## Zr2VTe6 (space group C2/m), 2D form, layer count 1
PBEsol+DMFT results
electronic heat capacity coefficient γ: 61.605 mJ/(mol K²)

## inverse spinel Ni2FeS4 (space group Imma)
r²SCAN results
energy above hull: 33 meV/atom
cohesive energy: 4.17 eV/atom
states at Fermi level: 0.37 per eV per atom
unenhanced Sommerfeld coefficient: 6.09 mJ/(mol K²)
density: 4.86 g/cm³
experiment: Ni2FeS4 (violarite, spinel type, Fd-3m): density 4.725 g/cm³ (298 K, X-ray diffraction)

## CeHf7O16 (space group P1)
r²SCAN results
vibrational entropy (50 K): 29 J/(mol K)
vibrational entropy (100 K): 115 J/(mol K)
vibrational entropy (200 K): 302 J/(mol K)
vibrational entropy (298 K): 468 J/(mol K)
vibrational entropy (600 K): 828 J/(mol K)
vibrational entropy (1000 K): 1118 J/(mol K)

## Mo3C2P (space group R32)
PBEsol+DMFT results
electronic heat capacity coefficient γ: 4.488 mJ/(mol K²)

## Sc6PS2 (space group C2/m)
r²SCAN results
energy above hull: 73 meV/atom
cohesive energy: 4.99 eV/atom
states at Fermi level: 0.57 per eV per atom
unenhanced Sommerfeld coefficient: 12.15 mJ/(mol K²)
density: 3.18 g/cm³

## Ni5Zn2AlB2 (space group P4/mbm)
r²SCAN results
energy above hull: 72 meV/atom
cohesive energy: 4.51 eV/atom
states at Fermi level: 0.47 per eV per atom
unenhanced Sommerfeld coefficient: 11.0 mJ/(mol K²)
density: 7.54 g/cm³

## Ga4PAs2Sb (space group Pmm2)
r²SCAN results
mean linear thermal expansion coefficient at 300 K: 6.271 10⁻⁶/K
mean Grüneisen parameter at 300 K: 0.805
heat capacity at constant pressure at 300 K: 185.04 J/(mol K)
entropy at 298.15 K: 255.68 J/(mol K)

## Y6Mg23Rh (space group Fm-3m)
r²SCAN results
energy above hull: 0.0 meV/atom
cohesive energy: 2.46 eV/atom
states at Fermi level: 0.72 per eV per atom
unenhanced Sommerfeld coefficient: 50.7 mJ/(mol K²)
density: 2.72 g/cm³

## Y2ZrIn (space group P4/mmm)
r²SCAN results
energy above hull: 116 meV/atom
cohesive energy: 4.34 eV/atom
states at Fermi level: 0.66 per eV per atom
unenhanced Sommerfeld coefficient: 6.24 mJ/(mol K²)
density: 5.94 g/cm³

## pyrochlore Lu2Ru2O7
r²SCAN results
specific heat at 300 K: 0.326 J/(g K)
electrons part of heat capacity: 1 J/(mol K)

## Hf2ZrCo (space group P4/mmm)
r²SCAN results
energy above hull: 54 meV/atom
cohesive energy: 5.95 eV/atom
states at Fermi level: 0.83 per eV per atom
unenhanced Sommerfeld coefficient: 7.88 mJ/(mol K²)
density: 10.96 g/cm³
formation energy with spin-orbit coupling: -0.170 eV/atom

## Hf2CS MAX phase (space group P63/mmc)
r²SCAN results
energy above hull: 0.0 meV/atom
cohesive energy: 7.31 eV/atom
states at Fermi level: 0.14 per eV per atom
unenhanced Sommerfeld coefficient: 1.36 mJ/(mol K²)
density: 11.21 g/cm³
formation energy with spin-orbit coupling: -1.486 eV/atom